europium (space group No. 67), (001)-oriented surface / r2SCAN+rVV10 / surface formation energy 0.7 J m-2
LiRuO<sub>3</sub> (space group No. 62), (100)-oriented surface, film thickness 10.3 Å / r2SCAN / surface formation energy 1.1 J m-2
Y<sub>2</sub>TeO<sub>6</sub> (space group No. 150), (10-11)-oriented surface / r2SCAN (remark: may be polar) / surface formation energy 1.4 J m-2
AlB2-type vanadium diboride, (10-11)-oriented surface, film thickness 15.6 Å / SevenNet-0 (machine-learned potential) / surface formation energy 1.9 J m-2
Sc2S (space group P4/nmm), (101) surface, 10.1 Å film / LDA (remark: doubtful: it includes the strain energy of another functional's geometry) / surface formation energy 1.6 J m-2
gallium(III) telluride (space group No. 82), (101)-oriented surface / r2SCAN+rVV10 (remark: may be polar) / surface formation energy 0.4 J m-2
Al<sub>2</sub>SiAs<sub>2</sub>Se<sub>2</sub> (space group No. 111), (001)-oriented surface / r2SCAN+rVV10 (remark: may be polar) / surface formation energy 0.7 J m-2
CaAg6Ge2 (space group P4/mmm), (113) surface / r2SCAN+rVV10 / surface formation energy 1.1 J m-2
calcium bismuth tantalate (space group No. 36), (110)-oriented surface / r2SCAN / surface formation energy 1.1 J m-2
K4Ta3O10 (space group I4/mmm), (001) surface / r2SCAN / surface formation energy 0.2 J m-2
α-BaZn2As2 (space group Pnma), (111) surface / r2SCAN / surface formation energy 0.7 J m-2
Hg<sub>2</sub>GeSe<sub>4</sub> (space group No. 111), (001)-oriented surface / r2SCAN+rVV10 / surface formation energy 0.3 J m-2
SrSc2Os (space group Cmcm), (010) surface / r2SCAN / surface formation energy 0.4 J m-2
α-Ca(BH4)2 (space group Fddd), (111) surface, ending in half a plane of H over H / r2SCAN / surface formation energy 0.2 J m-2
Ho<sub>3</sub>CrO<sub>6</sub> (space group No. 148), (21-34)-oriented surface / r2SCAN / surface formation energy 1.5 J m-2
CsVS<sub>2</sub> (space group No. 15), (100)-oriented surface, film thickness 10.2 Å / PBEsol / surface formation energy 0.2 J m-2
Nb<sub>2</sub>GeSiSb<sub>2</sub> (space group No. 115), (100)-oriented surface, half a plane of NbGeSb termination above NbSiSb / r2SCAN / surface formation energy 1.7 J m-2
Pb<sub>3</sub>In<sub>2</sub>Te<sub>3</sub>I<sub>2</sub> (space group No. 63), (021)-oriented surface / r2SCAN / surface formation energy 0.1 J m-2
Au<sub>2</sub>Ag<sub>6</sub>Sb (space group No. 71), (010)-oriented surface, film thickness 4.3 Å / r2SCAN+rVV10 / surface formation energy 1.2 J m-2
double perovskite La<sub>2</sub>MgHfO<sub>6</sub>, (010)-oriented surface / r2SCAN / surface formation energy 1.3 J m-2
La<sub>2</sub>GdO<sub>3</sub> (space group No. 71), (001)-oriented surface / r2SCAN / surface formation energy 0.8 J m-2
tetragonal strontium nickel molybdate, (101)-oriented surface / r2SCAN+U / surface formation energy 1.2 J m-2
Co5Al6 (space group Immm), (011) surface / r2SCAN / surface formation energy 2.2 J m-2
SrCa<sub>2</sub>Au (space group No. 99), (110)-oriented surface, film thickness 5.3 Å / r2SCAN+SOC (remark: doubtful: it includes the strain energy of another functional's geometry) / surface formation energy 0.5 J m-2